Computed values

Task: estimate the PET-OMAD-S (machine-learned potential) result for CGe<sub>3</sub>Si<sub>3</sub>Zr (space group Pmm2).
Answer: volume of the conventional unit cell (8 atoms) 155.5 Å³

Q: What does mBEEF give for Au<sub>3</sub>RbTe<sub>2</sub> (space group P-3m1) (remark: doubtful: it relaxed to a cell whose proportions differ from the given one's by over 8%)?
A: The volume of the unit cell (Z = 1) is 222.7 Å³.

Task: estimate the PBEsol result for Ca3As2 (space group P-3m1).
Answer: unit-cell volume 135.4 Å³ and number of atoms in the cell 5

Q: What does r2SCAN give for Cl<sub>13</sub>CsSn<sub>3</sub>Zn<sub>3</sub> (space group P6<sub>3</sub>)?
A: The volume of the conventional unit cell (Z = 2) is 1206 Å³ and the volume per atom is 30.14 Å³.

Q: What does MACE-MPA-0 (machine-learned potential) give for Al<sub>4</sub>Cu<sub>2</sub>NiPt (space group P4/mmm)?
A: The volume of the conventional unit cell (Z = 1) is 105.2 Å³ and the volume per atom is 13.15 Å³.

Q: What does r2SCAN give for Bi<sub>2</sub>Mg<sub>4</sub>O<sub>9</sub> (space group P-3c1)?
A: The cell volume (30 atoms) is 343.5 Å³.

Task: estimate the PBEsol result for RePt (space group Pmma).
Answer: cell volume V 58.41 Å³, number of atoms in the cell 4 and volume per atom 14.60 Å³

Q: What does r2SCAN give for Pd3P (space group Pnma)?
A: The conventional cell volume is 234.4 Å³ and the number of formula units Z is 4.

Q: What does r2SCAN+rVV10 give for N<sub>2</sub>ScTi<sub>2</sub> (space group P-3m1)?
A: The unit cell volume (Z = 1) is 60.05 Å³.

Task: estimate the PBE result for Sn8SiC (space group Imm2).
Answer: unit cell volume 605.4 Å³ and number of atoms in the cell 20

Q: What does MACE-MPA-0+D3(BJ) (machine-learned potential) give for AsGa<sub>6</sub>NP<sub>4</sub> (space group R3)?
A: The unit cell volume (hexagonal axes) is 680.6 Å³, the number of formula units Z is 3 and the volume per atom is 18.91 Å³.

Q: What does r2SCAN give for CdHgZn2S4 (space group Amm2)?
A: The conventional cell volume is 359.0 Å³ and the number of atoms in the cell is 16.

Task: estimate the HSE06 result for AgCuS<sub>4</sub>SiZn (space group Pc).
Answer: volume of the conventional unit cell (Z = 2) 314.2 Å³

Task: estimate the r2SCAN result for AuK<sub>2</sub>LiS<sub>2</sub> (space group C2/m).
Answer: unit cell volume (12 atoms) 346.1 Å³

Task: estimate the PET-OMat-S (machine-learned potential) result for CaO<sub>4</sub>V<sub>2</sub> (space group Fd-3m).
Answer: volume of the unit cell (Z = 8) 707.8 Å³

Q: What does PET-OMAD-S (machine-learned potential) give for ordered Ta<sub>0.5</sub>Nb<sub>0.5</sub>Te<sub>4</sub> (space group P422)?
A: The volume of the conventional unit cell is 287.7 Å³ and the number of atoms in the cell is 10.

Task: estimate the optB88-vdW result for germanium.
Answer: cell volume 190.0 Å³ and number of atoms in the cell 8

Task: estimate the r2SCAN+rVV10 result for SmBe2ScS5 (space group C2221).
Answer: unit cell volume (36 atoms) 721.1 Å³

Task: estimate the r2SCAN+rVV10 result for rhombohedral antimony(III) selenide (space group R-3m).
Answer: cell volume V (hexagonal axes, 15 atoms) 407.7 Å³

Q: What does PBE give for B<sub>3</sub>InSb<sub>4</sub> (space group R3m)?
A: The volume of the conventional unit cell (hexagonal axes) is 547.9 Å³ and the number of formula units Z is 3.

Task: estimate the PBE+D3(BJ) result for AlB<sub>3</sub>P<sub>4</sub> (space group Imm2).
Answer: cell volume V (Z = 2) 269.2 Å³

Q: What does PET-OMAD-S (machine-learned potential) give for Co<sub>3</sub>IrSi<sub>4</sub> (space group R3)?
A: The cell volume V (hexagonal axes) is 270.8 Å³, the number of formula units Z is 3 and the volume per atom is 11.28 Å³.

Q: What does MACE-MPA-0+D3(BJ) (machine-learned potential) give for Na2Sb2TeSe3 (space group Pm)?
A: The unit cell volume is 211.1 Å³ and the number of formula units Z is 1.

Task: estimate the SevenNet-l3i5 (machine-learned potential) result for CaFePtSi<sub>2</sub> (space group I-4m2).
Answer: volume of the conventional unit cell 164.0 Å³ and number of atoms in the cell 10